When the point defect V_{S} in La₃AgSiS₇ [P6₃] (site 6c at 0.12 0.59 0.77, in the growth that favours it most) is calculated with r²SCAN with HSE06 band edges (remark: further charges may be stable), the formation energy ΔEf with the Fermi level at the center of the bandgap is 1.24 eV. When Al on Si's site in Si2SeS3 [Cm] (in the growth that favours it most) is calculated with r²SCAN+rVV10 with HSE06 band edges (remark: further charges may be stable), the formation energy ΔEf with the Fermi level at the center of the bandgap is 0.35 eV.